With r²SCAN+D3, we obtain for scheelite-type strontium tungstate (remark: the highest of several in any direction) a wavenumber of the LO mode at the zone centre of 908 cm-1.

With DFT-PBEsol, we obtain for cesium silver bismuth bromide double perovskite (remark: the highest of several) a wavenumber of the LO mode at the zone centre of 176 cm-1.